Calculated properties

PBEsol run on W2Co3Al [P4/mmm] finished: cell volume V (Z = 1) = 73.18 Å³
PET-OMat-S (machine-learned potential) run on K2CdGeSe3S [P2] finished: cell volume V (Z = 2) = 453.3 Å³
r2SCAN run on KSrSc6Au8Ge8 [P31m] finished: cell volume V (Z = 3) = 1472 Å³, volume per atom = 20.44 Å³
r2SCAN run on CaY3In4 [R-3m] finished: cell volume V (hexagonal axes) = 643.9 Å³, number of formula units Z = 3, volume per atom = 26.83 Å³
PBE run on ZrO2 [Pnma] finished: cell volume V = 257.9 Å³, number of formula units Z = 4
PBE run on ThIrC [P42/mmc] finished: cell volume V (6 atoms) = 110.1 Å³
r2SCAN+U run on Cs2MnO2 [Ibam] finished: cell volume V = 468.6 Å³, number of atoms in the cell = 20
PBEsol run on Ni3Al4 [C2/m] finished: cell volume V (14 atoms) = 196.1 Å³, volume per atom = 14.01 Å³
r2SCAN run on AuAlS2 [C2/c] finished: cell volume V (Z = 4) = 303.3 Å³, volume per atom = 18.95 Å³
GFN1-xTB (tight binding) run on Al4As3Sb [R3m] finished: cell volume V (hexagonal axes) = 541.8 Å³, number of formula units Z = 3
PBE+U run on LaVO3 [R-3m] finished: cell volume V (hexagonal axes) = 183.3 Å³, number of formula units Z = 3
r2SCAN+D3(BJ) run on In4PAs3 [Pmm2] finished: cell volume V = 219.1 Å³, number of formula units Z = 1